Task: estimate the LDA result for SnCl$_2$ (No. 12).
Answer: unit cell volume (Z = 6) 450.4 Å³

Task: estimate the MACE-MPA-0 (machine-learned potential) result for L21 TiFe$_2$Ga.
Answer: unit cell volume (Z = 4) 199.8 Å³

Q: What does r2SCAN+rVV10 give for Mn$_7$ZnN$_2$ (No. 123)?
A: The unit-cell volume (Z = 1) is 120.0 Å³ and the volume per atom is 12.00 Å³.

Q: What does PET-MAD-S 1.6 (machine-learned potential) give for Mg$_2$PbCl$_6$ (No. 162)?
A: The unit cell volume is 227.6 Å³, the number of formula units Z is 1 and the volume per atom is 25.29 Å³.

Q: What does r²SCAN give for SnReTe$_4$ (No. 10)?
A: The cell volume is 174.6 Å³ and the number of formula units Z is 1.

Task: estimate the LDA result for BaPtPb$_3$ (No. 107).
Answer: unit cell volume (Z = 2) 284.2 Å³

Task: estimate the r2SCAN+rVV10 result for InSiS$_3$ (No. 87).
Answer: volume of the unit cell (Z = 8) 1049 Å³ and volume per atom 26.23 Å³

Q: What does PBEsol give for LaScAu$_2$Ga$_2$ (No. 12)?
A: The conventional cell volume is 245.6 Å³ and the number of formula units Z is 2.

Q: What does PBEsol give for MnGa (No. 63)?
A: The volume of the conventional unit cell (8 atoms) is 104.9 Å³.

Task: estimate the PBEsol result for Si$_6$CGe$_5$ (No. 5).
Answer: volume of the unit cell 453.1 Å³ and number of atoms in the cell 24

Task: estimate the r²SCAN result for Cs$_2$H$_4$AsPO$_8$ (No. 5).
Answer: volume of the conventional unit cell 490.6 Å³ and number of atoms in the cell 32

Task: estimate the AM05 result for KCaSb (P4/nmm).
Answer: unit-cell volume 230.5 Å³ and number of atoms in the cell 6